YMgZr2Ir4 (R-3m) by r2SCAN meta-GGA → volume-normalized absorption cross section of a small nanosphere in water (400–700 nm) 16 μm²/μm³, volume-normalized absorption cross section of a small nanosphere in water (700–1350 nm) 6.1 μm²/μm³
AsSb$_3$Te$_6$ (P2$_1$/m, monoclinic) by HSE06 + spin-orbit coupling → thermoelectric power of the undoped crystal along its least conducting principal axis at 300 K 17 μV K⁻¹, thermoelectric power of the undoped crystal along its least conducting principal axis at 600 K 38 μV K⁻¹, thermoelectric power of the undoped crystal along its least conducting principal axis at 900 K -44 μV K⁻¹
HgMgTh (P$\bar{6}$2m, hexagonal) by r2SCAN meta-GGA → interband ε$_2$ at 0.5 eV 56, interband ε$_2$ at 0.75 eV 59, interband ε$_2$ at 1 eV 52, interband ε$_2$ at 1.25 eV 48, interband ε$_2$ at 1.5 eV 38, interband ε$_2$ at 2 eV 24
Fe$_3$MnNi$_3$Pt (Imm2, orthorhombic), zinc at the nickel position (Zn$_\text{Ni}$) (site 2 of 3), doped with 8.33% zinc by r2SCAN meta-GGA → electronic density of states near the Fermi level (within about 0.4 eV) 0.646 states/eV per atom, near-E$_F$ spin polarization -53.07 %, total spin magnetic moment of the cell 56.44 Bohr magnetons, maximum atom-resolved spin moment 3.479 Bohr magnetons
skutterudite Co$_2$Ge$_3$Se$_3$ by r2SCAN meta-GGA → C$_{11}$ 208 GPa, C$_{12}$ 49.5 GPa, C$_{13}$ 59.7 GPa, C$_{33}$ 204 GPa, C$_{44}$ 85.9 GPa, C$_{14}$ 10.5 GPa
NbNiIr2 (P4/mmm) by r2SCAN meta-GGA → V$_{zz}$(Nb) -3.06 ×10²¹ V/m², EFG asymmetry (Nb) 0.00, abs(C$_Q$) for Nb 23.6 MHz, highest NQR transition frequency for Nb 3.94 MHz, V$_{zz}$(Ni) 0.13 ×10²¹ V/m², EFG asymmetry (Ni) 0.00
PPd$_5$Tl (P4/mmm, tetragonal) by r2SCAN meta-GGA → TCR at 300 K 0.36 % per K, 77 K resistivity 2.5 micro-ohm cm, ρ$_{wire}$ (8 nm, 300 K, best of three axes) 34 micro-ohm cm, electronic mean free path λ at T = 300 K weighted by contribution to the current 26 nm, Drude momentum relaxation time at 300 K 33 fs, electronic thermal conductivity κ$_e$ at 300 K estimated using the Wiedemann-Franz law 53 W/(m·K)
Ga$_4$MgNiO$_8$ (R3m, rhombohedral) by r2SCAN+U → average Bader charge of Mg 1.75 e, average Bader charge of Ni 1.31 e, average Bader charge of Ga 1.98 e, average Bader charge of O -1.37 e
scandium vanadate (P2$_1$/c, monoclinic) by r2SCAN meta-GGA → abs(C$_Q$) for V 10.2 MHz, highest NQR transition frequency for V 2.07 MHz
S$_3$SeTaW (Pm, monoclinic) by r2SCAN+rVV10 → modulus of rigidity (G) 36.5 GPa, Young's modulus of elasticity 89.9 GPa, Poisson ratio 0.23, mass density 7.70 g/cc, bulk modulus 40.4 GPa, universal elastic anisotropy index 6.0
C$_2$H$_9$B$_3$Cl$_2$N$_4$ (P$\bar{1}$, triclinic) by r2SCAN+rVV10 → electron effective mass m$_n$* (density of states) 1.7 m₀, conduction-band effective DOS at 300 K 5.6e+19 cm⁻³, energy offset of the second conduction band from the first 0.05 eV, hole eff. mass 5.9 m₀, density-of-states mass m$_d$* for holes 8.5 m₀, VB effective density of states at 300 K 6.2e+20 cm⁻³
GeMn$_3$Zr$_2$ (C2/m, monoclinic) by r2SCAN meta-GGA → Bader volume averaged over Zr sites 16.0 Å^3, Bader volume averaged over Mn sites 15.7 Å^3, Bader volume averaged over Ge sites 19.9 Å^3